With r2SCAN meta-GGA, we obtain for NiScZn3 (space group No. 221) a mean Sc Bader volume of 11.1 Å3, a mean Ni Bader volume of 14.9 Å3 and a mean Zn Bader volume of 16.1 Å3.

With r2SCAN meta-GGA, we obtain for Ba3Rh4Sn4 (space group No. 217) a mean Ba Bader volume of 27.2 Å3, a mean Rh Bader volume of 22.4 Å3 and a mean Sn Bader volume of 27.7 Å3.

With r2SCAN+rVV10, we obtain for C14H14ClNO2S (space group No. 2) a mean C Bader volume of 10.4 Å3, a mean H Bader volume of 6.2 Å3, a mean O Bader volume of 17.5 Å3, a mean N Bader volume of 13.4 Å3, a mean S Bader volume of 5.7 Å3 and a mean Cl Bader volume of 30.2 Å3.

With r2SCAN meta-GGA, we obtain for GeHfRh (space group No. 62) a mean Hf Bader volume of 13.8 Å3, a mean Rh Bader volume of 18.5 Å3 and a mean Ge Bader volume of 16.7 Å3.